{"formula": "LiFeSSe", "sg": "P3m1", "xc": "PET-OMat-S (machine-learned potential)", "unit cell volume [Å³]": 83.91, "number of atoms in the cell": 4}
{"formula": "quartz (silica)", "sg": "P3121", "xc": "Vashishta (force field)", "unit cell volume (9 atoms) [Å³]": 113.2}
{"formula": "Al4SbP3", "sg": "P-43m", "xc": "PET-OMat-S (machine-learned potential)", "unit cell volume [Å³]": 183.7, "number of formula units Z": 1, "volume per atom [Å³]": 22.96}
{"formula": "pyrite-type lead dioxide", "sg": "Pa-3", "xc": "DFT-r2SCAN", "unit cell volume [Å³]": 154.6, "number of atoms in the cell": 12}